Computed values

According to r²SCAN, tetragonal LaTcRhSi₂ (space group #119) has a resistivity times mean free path along worst axis of 26.8 ×10⁻¹⁶ Ω m². According to r²SCAN, orthorhombic Hf₂Ga₃Al₃ (space group #47) has a resistivity times mean free path along worst axis of 10.4 ×10⁻¹⁶ Ω m².